compound & space group & method & result \\
\hline
Nb₁₀Ta₆Ti₂LiC₁₅S₆ & P31m & r²SCAN & cell volume V (Z = 1) 513.6 Å³; volume per atom 12.84 Å³ \\
Na3Cu5O4 & Cm & MACE-MPA-0 (machine-learned potential) & cell volume V 345.2 Å³; number of formula units Z 2; volume per atom 14.38 Å³ \\
RuY & P6₃/mmc & PET-OMAD-S (machine-learned potential) & cell volume V 88.64 Å³; number of atoms in the cell 4 \\
MnZnGe & P4/nmm & r²SCAN & cell volume V 94.68 Å³; number of atoms in the cell 6 \\
ErCl₃ & C2/m & r²SCAN+rVV10 & cell volume V (112 atoms) 3375 Å³; volume per atom 30.13 Å³ \\
barite-type CrBaO₄ & - & optB88-vdW & cell volume V 369.6 Å³; number of formula units Z 4 \\
Ni₃CuCsO₈ & P6₃/mmc & r²SCAN+U & cell volume V (26 atoms) 397.5 Å³; volume per atom 15.29 Å³ \\
BaSrTi2O6 & Fm-3m & PET-OMat-S (machine-learned potential) & cell volume V 508.2 Å³; number of atoms in the cell 40 \\
ZnAlRh₂ & P4/mmm & PET-OMAD-S (machine-learned potential) & cell volume V (Z = 1) 52.32 Å³; volume per atom 13.08 Å³ \\
SnNi₂Pd & P4/mmm & GGA-PBEsol & cell volume V 54.30 Å³; number of formula units Z 1 \\
Hf2Ir3Ni3 & Pmmm & MACE-MPA-0 (machine-learned potential) & cell volume V (8 atoms) 115.8 Å³ \\
CrSiO4 & Cmmm & MACE-MPA-0 (machine-learned potential) & cell volume V 108.6 Å³; number of atoms in the cell 12; volume per atom 9.046 Å³ \\